DFT results

Formula  Space group  Case  Functional  Remark  Result  experiment
Li  Fm-3m  -  r2SCAN meta-GGA  -  modulus of rigidity 4.8 GPa; Young's modulus of elasticity 12.7 GPa; lateral contraction ratio ν 0.34; crystallographic density D$_x$ 0.55 g/cm^3; B 13.0 GPa; universal elastic anisotropy index 3.6  density = 0.5445 g/cm³ (ccp, 78 K); Li (phase not stated): shear modulus = 4.2 GPa (83 K, low reliability), Young's modulus = 11.47 GPa (83 K), Poisson's ratio = 0.359 (83 K), bulk modulus = 12 GPa (single crystal, 195 K, single-crystal elastic constants)
tetragonal Sr$_4$SnSe$_5$  I4, No. 79  temp. 300 K  r2SCAN+rVV10  -  κ$_{lat}$ (a axis) 3.0 W m⁻¹ K⁻¹; b-axis lattice thermal conductivity 3.0 W m⁻¹ K⁻¹; LTC along the c-axis 3.0 W m⁻¹ K⁻¹  -
monoclinic Ag$_2$CdSiTe$_2$Se$_2$  C2, No. 5  -  r2SCAN and r2SCAN+rVV10  signs depend on the cell's orientation  clamped-ion electro-optic coefficient r$_{43}$ 4.52 pm/V; clamped-ion electro-optic coefficient r$_{32}$ 4.34 pm/V; clamped-ion electro-optic coefficient r$_{22}$ 3.14 pm/V; clamped-ion electro-optic coefficient r$_{41}$ 2.65 pm/V; clamped-ion electro-optic coefficient r$_{52}$ 2.48 pm/V; clamped-ion electro-optic coefficient r$_{63}$ 2.53 pm/V  -
Hf3TiCN3  Pm-3m  -  AM05  -  volume per atom 11 A^3/atom  -
Au2O3  Fdd2  (101) surface, ending in O over Au, from the bulk band edges  r2SCAN meta-GGA  -  surface ionization potential (IP) 6.9 eV  -
Zr2CdIn  Cmmm  -  r2SCAN meta-GGA  -  unscreened Drude plasma frequency ħω_p 4.27 eV; lowest unscreened intraband plasma energy over electric-field directions 3.24 eV; lowest plasmon energy ħω_pl 13.63 eV; solar-weighted absorptance of an optically thick sample 46 %; light transmittance τ$_v$ of a 10 nm layer 31 %; width of the hyperbolic frequency range 0.00 eV  -
cubic TaRhGe  F-43m, No. 216  -  PBEsol on HSE06 bands + spin-orbit coupling  -  μ$_n$ (directional avg., T = 300 K) 602.6 cm2/V·s; 300 K hole mobility μ$_p$, avg. over crystal directions 81.37 cm2/V·s  -
Ag2Ni2RhO6  C2/m  -  r2SCAN+U  -  stiffness matrix element C$_{11}$ 197 GPa; stiffness matrix element C$_{12}$ 77.9 GPa; stiffness matrix element C$_{13}$ 55.5 GPa; stiffness matrix element C$_{22}$ 170 GPa; stiffness matrix element C$_{23}$ 59.4 GPa; stiffness matrix element C$_{33}$ 260 GPa  -
K2Hg7  P-3m1  (10-11) surface, ending in half a plane of K over Hg  r2SCAN meta-GGA  -  γ$_{surf}$ 0.3 J m-2  -
tetragonal Al$_3$PSb$_2$  I-4m2, No. 119  P = 3 GPa  LAK  -  volume per atom 26 A^3/atom  -
orthorhombic MnFeCo$_2$As$_2$  Pmc2$_1$, No. 26  -  PBEsol+DMFT  -  maximum long-time d-shell magnetic moment in the paramagnetic phase 3.066 μ_B; largest instantaneous d-shell magnetic moment 3.321 μ_B  -
hexagonal NaPt$_3$B  P6/mmm, No. 191  -  r2SCAN meta-GGA  -  highest phonon energy ħω_max 76 meV  -
orthorhombic NiCr$_2$O$_4$  Ima2, No. 46  temp. 300 K  r2SCAN+U  -  ω at 50% κ$_{ph}$ accumulation (100 nm grains) 124 cm-1; ω at 90% κ$_{ph}$ accumulation (100 nm grains) 308 cm-1  -
cubic HfNbV$_4$  F-43m, No. 216  -  r2SCAN meta-GGA  -  reflectance at 450 nm 64 %; reflectance at 550 nm 65 %; reflectance at 633 nm 63 %; reflectance at 650 nm 62 %  -
monoclinic K$_3$Ca$_2$SbO$_6$  C2/m, No. 12  -  r2SCAN+rVV10  -  modulus of rigidity 50 GPa; Young's modulus of elasticity 124 GPa  -
monoclinic K$_7$CN$_2$  C2/m, No. 12  -  r2SCAN meta-GGA  -  ΔE$_f$ -0.3 eV per atom  -